Computed values

## LuCu2Al (R-3m)
r²SCAN results
total spin moment: 0.00 μB per formula unit

## cubic ZrCuF6 (Fm-3m)
r²SCAN results
total magnetic moment per formula unit: 1.00 μ_B